DFT results

1. SrGeP in P4/nmm: PBEsol cell volume (Z = 2) 151.5 Å³